Calculated properties

Within DFT (r2SCAN), MgAu2Ge (P21/m, no. 11) is found to have a V_zz(Mg) of 0.91 ×10²¹ V/m², a Mg quadrupolar asymmetry parameter η_Q of 0.66, a magnitude of the Mg quadrupole coupling constant of 4.39 MHz, a highest Mg NQR frequency of 1.23 MHz, a V_zz(Ge) of 6.02 ×10²¹ V/m² and a Ge quadrupolar asymmetry parameter η_Q of 0.31.